Computed values

| formula | space group | system | functional | remark | result |
|---|---|---|---|---|---|
| monoclinic La₃O₃(PO₄) | C2/m, monoclinic | - | DFT-r2SCAN | - | theoretical VBM–CBM gap 4.51 eV |
| monoclinic Ca₃Hf₂TiAs₆ | C2/m, monoclinic | - | DFT-HSE06 | - | theoretical VBM–CBM gap 0.00 eV |
| orthorhombic V₄CrRu | Cmmm, orthorhombic | - | DFT-r2SCAN | - | ratio of absorption cross-section to particle volume for a small sphere suspended in water at wavelengths of 400 to 700 nm 7.9 μm²/μm³; ratio of absorption cross-section to particle volume for a small sphere suspended in water at wavelengths of 700 to 1350 nm 3.6 μm²/μm³ |
| monoclinic Ag₄ZnIn | C2/m, monoclinic | - | DFT-r2SCAN | metallic, and in good metals electrons carry most of the heat | B/G 3.67; longitudinal sound velocity 3.63 km/s; shear wave velocity 1.62 km/s; average sound velocity 1.83 km/s; Debye temperature 210 K; κ_L,min 0.57 W/(m K) |
| monoclinic In₂AlGaSbAs₃ | Cm, monoclinic | - | DFT-r2SCAN | - | conduction-band effective mass 0.05 mₑ |
| monoclinic Ta₅Pt | C2/m, monoclinic | +0.75% equibiaxial strain in (100) | EAM (force field) | - | minimum optical phonon frequency ω_min at the Γ point (imaginary modes negative) 68.50 cm⁻¹ |
| hexagonal strontium digallide (SrGa₂) | P6/mmm, hexagonal | (101̄1)-oriented surface | DFT-r2SCAN | on (10−11), next to Ga and Sr | dissociation barrier of adsorbed H₂ (r2SCAN) 0.14 eV; E_a(H₂(g) dissociative adsorption, r2SCAN) 0.054 eV; H₂ dissociated-state energy with the fragments next to each other (r2SCAN meta-GGA) -0.81 eV; r2SCAN saddle-point energy for H₂ dissociation 0.05 eV |
| trigonal BaZnOTe | P3m1, trigonal | - | DFT-PBEsol | without LO-TO splitting | ω_max(Γ) 504 cm⁻¹ |
| tetragonal Sr₄SnSe₅ | I4, tetragonal | T = 300 K | r2SCAN+rVV10 | - | lattice thermal conductivity 3.0 W/(m K); lattice thermal conductivity κ_l in the absence of isotopic disorder 3.0 W/(m K); lattice thermal conductivity at a crystallite size of 100 nm 2.2 W/(m K); phonon thermal diffusivity 2.2 mm²/s; C_V per unit volume 1.34 MJ/(m³ K); heat-capacity-weighted relative anharmonic linewidth (% of phonon frequency) 3.0 |
| monoclinic bismuth zinc titanate (Bi₂ZnTiO₆) | Cm, monoclinic | - | r2SCAN + SOC | - | intrinsic electron or hole concentration at 900 K 1.6e+16 cm^-3 |
| orthorhombic La₅Pd₄S | Immm, orthorhombic | spin-orbit: if heavy | r2SCAN with the coupling to phonons | - | Sommerfeld coefficient γ (r2SCAN, SOC-corrected where applicable) 33.69 mJ/(mol K²) |
| tetragonal BaSc₄Al₅ | P4/mmm, tetragonal | (101)-oriented surface, film thickness 13.6 Å | rev-vdW-DF2 | - | mean density of states in a window of roughly ±0.2 eV centred on E_F 0.701 states/eV per atom |
| monoclinic dilithium oxalate (Li₂C₂O₄) | P2₁/c, monoclinic | mobile electrons | r2SCAN + SOC | - | thermoelectric power at 300 K and a carrier density of 1e+18 cm⁻³ -715 uV/K; thermoelectric power at 300 K and a carrier density of 1e+19 cm⁻³ -517 uV/K; thermoelectric power at 300 K and a carrier density of 1e+20 cm⁻³ -318 uV/K; thermoelectric power at 300 K and a carrier density of 1e+21 cm⁻³ -125 uV/K |
| cristobalite-type boron arsenate | - | Be dopant on a B site | r2SCAN with HSE06 band edges | further charges may be stable | (1-/0) CTL above the VBM 1.64 eV; (1-/0) CTL below the CBM 5.22 eV |
| Pt4Si | Pbcm | (023) surface | DFT-r2SCAN | - | WF 5.42 eV |
| C4H4Li2O6 | Cc | at 300 K | r2SCAN+rVV10 | - | C_V per unit volume 2.14 MJ/(m³ K) |
| hexagonal WMoTe₂Se₂ | P6̄m2, hexagonal | Nb dopant on a W site, at the chemical potential limit most favorable to the defect | r2SCAN+rVV10 with HSE06 band edges | - | formation energy at the VBM for charge state 0 -0.09 eV; formation energy at the VBM for charge state -1 -0.01 eV |
| trigonal Cs₂RhAgH₆ | P3̄m1, trigonal | - | DFT-r2SCAN | - | average Bader charge of Cs 0.81 e; average Bader charge of Rh 0.16 e; average Bader charge of Ag 0.23 e; average Bader charge of H -0.33 e |
| orthorhombic YbNiIn₄ | Cmcm, orthorhombic | - | DFT-r2SCAN | - | ε_1 at 633 nm -9.0; imaginary part of the dielectric function at 633 nm 26 |
| triclinic C₉H₁₃N₃O | P1̄, triclinic | - | r2SCAN+rVV10 shifted to the HSE06 gap | - | static refractive index n(0) 1.73; clamped-ion dielectric permittivity ε(∞) 2.99; real refractive index (589 nm) 1.77; double refraction at long wavelengths 0.261; Δn(589 nm) 0.298; Abbe number 24 |
| tetragonal Ca₅Bi₃O | I4/mcm, tetragonal | - | r2SCAN+rVV10 | - | single-crystal elastic constant C11 78.0 GPa; single-crystal elastic constant C12 19.3 GPa; single-crystal elastic constant C13 27.3 GPa; single-crystal elastic constant C33 72.8 GPa; single-crystal elastic constant C44 36.4 GPa; single-crystal elastic constant C66 4.1 GPa |
| monoclinic Ni(NO₃)₂·2H₂O | P2₁/c, monoclinic | - | r2SCAN+U+rVV10 | - | V_zz(Ni) -4.60 ×10²¹ V/m²; Ni quadrupolar asymmetry parameter η_Q 0.08; magnitude of the Ni quadrupole coupling constant 18.0 MHz; Ni NQR frequency ν_NQR (highest line) 9.03 MHz; V_zz(N) 1.01 ×10²¹ V/m²; N quadrupolar asymmetry parameter η_Q 0.67 |
| rhombohedral GaAlP₂ | R3m, rhombohedral | - | DFT-r2SCAN | - | ordinary refractive index 2.890; refractive index for light polarized along the c axis 2.881 |
| Ti2RhPtAl2 | P-6m2 | - | DFT-r2SCAN | - | total magnetic moment per atom 0.05 Bohr magnetons per atom |